With PBEsol+DMFT, we obtain for ZrMnGe2 (P4/nmm) a largest lasting moment of a d shell in the paramagnet of 2.489 μB and a largest instantaneous moment of a d shell of 2.987 μB.
With r2SCAN, we obtain for monoclinic intermetallic VAl₁₃ (C2/m, No. 12) a permittivity at 633 nm (ε1) of -28 and a permittivity at 633 nm (ε2) of 49.
With r2SCAN, we obtain for orthorhombic intermetallic Ti₄RhCu (Cmmm, No. 65) a volume of 15 Å³ per atom.
Calculations on SeO2 (P42/mbc) with r2SCAN+rVV10 yield a mean Bader basin volume (Se) of 14.1 Å³ and a mean Bader basin volume (O) of 14.7 Å³.
With r2SCAN, we obtain for hexagonal intermetallic ScPd₃Ga₂ (P6₃/mmc, No. 194) a field gradient Vzz (Sc) of -1.81 ×10²¹ V/m², a field gradient's asymmetry (Sc) of 0.00, a quadrupole coupling size (Sc) of 9.63 MHz, a highest NQR line (Sc) of 2.06 MHz, a field gradient Vzz (Ga) of 6.66 ×10²¹ V/m² and a field gradient's asymmetry (Ga) of 0.00.
With HSE06, we obtain for rhombohedral Ga₃AlPAs₃ (R3m, No. 160) (+1.2% biaxial strain in the (11-20) plane) a calculated band gap of 1.6 eV.
Calculations on tetragonal intermetallic WCr₃Ir₄ (I4/mmm, No. 139) with r2SCAN yield a calculated band gap of 0.0 eV.
With r2SCAN+rVV10, we obtain for C16H12N4O4Zn (C2/c) a formation energy of -0.2 eV per atom.
With DD-RSH-CAM, we obtain for an O-site vacancy (V_O) in orthorhombic tin(II) oxide carbodiimide (Sn₂O(CN₂)) (Pccn, No. 56) (remark: further charges may be stable) a transition level above valence band (+2/+1) of 0.62 eV, a transition level below conduction band (+2/+1) of 1.86 eV, a transition level above valence band (+1/0) of 0.89 eV and a transition level below conduction band (+1/0) of 1.58 eV.
Calculations on monoclinic rubidium tantalum sulfide (Rb₆Ta₄S₂₅) (C2/c, No. 15) with r2SCAN+rVV10 yield an energy above hull of 2 meV/atom, a cohesive energy of 4.22 eV/atom, a density of 3.63 g/cm³ and a formation energy with spin-orbit coupling of -0.927 eV/atom.
Calculations on a ScB₂(0001)/InP(111)B stack with r2SCAN+rVV10 yield a shortest distance across of 2.54 Å and an interface dipole of -1.31 eV.
Calculations on orthorhombic V₃CS (Cmcm, No. 63) with r2SCAN yield a magnetic moment of 0.0 μB per atom.